Calculated properties

r²SCAN run on La2Mn2Ge2C [C2/m] finished: d ln μ/d ln V of the magnetic moment μ = 0.82, bulk modulus under hydrostatic loading = 80.2 GPa
r²SCAN run on Ca5Al2Bi [I4/mcm] finished: d ln μ/d ln V of the magnetic moment μ = -0.30, bulk modulus under hydrostatic loading = 30.5 GPa
r2SCAN+U run on LaCu3Ni4O12 [Im-3] finished: d ln μ/d ln V of the magnetic moment μ = 1.66, bulk modulus under hydrostatic loading = 197 GPa
r²SCAN run on TiPdP [Pnma] finished: d ln μ/d ln V of the magnetic moment μ = 3.09, bulk modulus under hydrostatic loading = 169 GPa
r²SCAN run on Mn3Al9Ge [P63/mmc] finished: d ln μ/d ln V of the magnetic moment μ = 2.04
r2SCAN+rVV10 run on Ba6IrO [P-31m] finished: d ln μ/d ln V of the magnetic moment μ = 0.81, bulk modulus under hydrostatic loading = 12.0 GPa
r²SCAN run on NdCrB4 [Pbam] (remark: 4f moments left out) finished: d ln μ/d ln V of the magnetic moment μ = 1.81, bulk modulus under hydrostatic loading = 190 GPa
r²SCAN run on Hf2MnAl3 [R-3m] finished: d ln μ/d ln V of the magnetic moment μ = 0.92, bulk modulus under hydrostatic loading = 121 GPa
r²SCAN run on Ti4NbNi [P4/mmm] finished: d ln μ/d ln V of the magnetic moment μ = 4.23, bulk modulus under hydrostatic loading = 136 GPa
r²SCAN run on Pt2FeAl [P4/mmm] finished: d ln μ/d ln V of the magnetic moment μ = 0.27, bulk modulus under hydrostatic loading = 209 GPa
r2SCAN+U+rVV10 run on C2H14F2Fe2N2O10S2 [P-1] finished: d ln μ/d ln V of the magnetic moment μ = 0.01, bulk modulus under hydrostatic loading = 38.1 GPa
r²SCAN run on Ca3MnNb3N8 [R-3m] finished: d ln μ/d ln V of the magnetic moment μ = 0.88, bulk modulus under hydrostatic loading = 182 GPa
r²SCAN run on CaNiPt2 [R-3m] finished: d ln μ/d ln V of the magnetic moment μ = 4.89, bulk modulus under hydrostatic loading = 149 GPa
r2SCAN+rVV10 run on Cr2GeTe6 [P-31m] finished: d ln μ/d ln V of the magnetic moment μ = 0.76, bulk modulus under hydrostatic loading = 48.1 GPa
r²SCAN run on Ti5SnSb2 [I4/mcm] finished: d ln μ/d ln V of the magnetic moment μ = 3.27, bulk modulus under hydrostatic loading = 121 GPa
r²SCAN run on La3ZnSn3 [C2/m] finished: d ln μ/d ln V of the magnetic moment μ = 0.12, bulk modulus under hydrostatic loading = 58.4 GPa
r²SCAN run on Co2In3 [C2/m] finished: d ln μ/d ln V of the magnetic moment μ = 1.16, bulk modulus under hydrostatic loading = 84.9 GPa
r²SCAN run on Fe7Co [Cmmm] finished: d ln μ/d ln V of the magnetic moment μ = 0.49, bulk modulus under hydrostatic loading = 187 GPa
r²SCAN run on Sc4Ge2N [I4/mmm] finished: d ln μ/d ln V of the magnetic moment μ = 1.79, bulk modulus under hydrostatic loading = 105 GPa
r²SCAN run on ScCrRh4Ga2 [P4/mmm] finished: d ln μ/d ln V of the magnetic moment μ = 0.73, bulk modulus under hydrostatic loading = 192 GPa
r²SCAN run on L12 CoNi3 finished: d ln μ/d ln V of the magnetic moment μ = 0.46, bulk modulus under hydrostatic loading = 214 GPa
r²SCAN run on Zr2RhZn3 [R-3m] finished: d ln μ/d ln V of the magnetic moment μ = 2.39, bulk modulus under hydrostatic loading = 134 GPa
r2SCAN+U run on LiV2(PO4)3 [P21/c] finished: d ln μ/d ln V of the magnetic moment μ = 0.24, bulk modulus under hydrostatic loading = 73.5 GPa
r²SCAN run on La2CoRu3Ga4 [P-4m2] finished: d ln μ/d ln V of the magnetic moment μ = 6.58, bulk modulus under hydrostatic loading = 96.0 GPa